Simulation summary

* CuScSeS [No. 156]: r2SCAN magnetic moment 0.00 μB per formula unit
* Nd7CO10 [No. 2]: r2SCAN (remark: 4f moments left out) total magnetic moment 0.00 μB/formula unit
* CoPtCu [No. 156]: LAK (remark: another spin order may be lower) net magnetic moment 2.27 μB/formula unit
* L12 Fe3Pt [Pm-3m]: LDA magnetic moment 7.72 μB per formula unit